Computed values

Ti<sub>2</sub>Rh (I4/mmm, No. 139), ε<sub>biax</sub> = -3.6% in the (001) plane | hybrid DFT (HSE06) (remark: doubtful: the average over energy may be far from the value at the Fermi level itself, and can even change the other way) | density of states within about 0.2 eV of the Fermi level: 0.348 states/eV per atom
BaSrCa<sub>2</sub>Li (P4/mmm, No. 123) | DFT-PBEsol | density of states within about 0.2 eV of the Fermi level: 1.410 states/eV per atom | shear modulus (Hill average): 6.55 GPa | Young's modulus (Hill average): 16.89 GPa | elastic constant C11: 26.19 GPa | elastic constant C12: 8.71 GPa | elastic constant C13: 6.14 GPa